Within r2SCAN+U, Cu16BiCa7O32 [P-4, no. 81] is found to have a unit cell volume (56 atoms) of 616.6 Å³.
Within r2SCAN+rVV10, IrLaAsO [P4/nmm, no. 129] is found to have a unit cell volume (Z = 2) of 143.1 Å³.
PtRbH2 [Cmcm, no. 63] was studied in OFR2, where its unit cell volume (16 atoms) equals 313.3 Å³.
AgLa2LiO2S2 [P-4m2, no. 115] was studied in r²SCAN, where its unit cell volume equals 145.6 Å³ and its number of atoms in the cell equals 8.